| formula | space group | functional | E_above_hull [meV/atom] | energy of cohesion [eV/atom] | density of states at the Fermi level [per eV per atom] | band value of the electronic specific heat coefficient [mJ/(mol K²)] | ρ_calc [g/cc] | formation energy with SOC [eV/atom] |
|---|---|---|---|---|---|---|---|---|
| La₂Co₃Sn | R3̄m, no. 166 | r²SCAN | 309 | 4.29 | 0.72 | 10.20 | 7.91 | -0.074 |